DFT results

Compound	Space group	Theory	Remark	Electronic part of the thermal conductivity at 300 K derived from the electrical resistivity via the W–F law [W/(m·K)]	B/G ratio	Longitudinal speed of sound [km s⁻¹]	Transverse speed of sound [km s⁻¹]	Mean sound speed [km s⁻¹]	T_D [K]	Minimum lattice thermal conductivity κ_min [W/(m·K)]
YNiAg	Cmcm	r2SCAN	metallic, and in good metals electrons carry most of the heat	31	2.65	4.22	2.11	2.37	264	0.66